NiAlO3 in R-3 | SOGGA | conventional cell volume (hexagonal axes, 30 atoms) 261.9 Å³ | volume per atom 8.728 Å³
nickel monoboride (NiB) in I4$_{1}$/amd | DFT-r2SCAN | conventional cell volume (16 atoms) 126.6 Å³ | volume per atom 7.910 Å³
Mg$_{2}$CdSe$_{3}$ in Cmc2$_{1}$ | r2SCAN+rVV10 | conventional cell volume 643.0 Å³ | number of atoms in the cell 24 | volume per atom 26.79 Å³
La$_{5}$Ga$_{3}$ in P4/ncc | DFT-r2SCAN | conventional cell volume 962.2 Å³ | number of formula units Z 4
silicon monosulfide (SiS) in Cmc2$_{1}$ | r2SCAN+rVV10 | conventional cell volume 176.6 Å³ | number of atoms in the cell 8
MgSnO$_{2}$ in P4mm | PBE+D3(BJ) (remark: doubtful) | conventional cell volume 68.36 Å³ | number of atoms in the cell 4
MgCdSSe in P6$_{3}$mc | DFT-HSE06 | conventional cell volume 206.5 Å³ | number of formula units Z 2
V$_{3}$Mn$_{6}$C in I4/mmm | DFT-r2SCAN | conventional cell volume (Z = 2) 256.6 Å³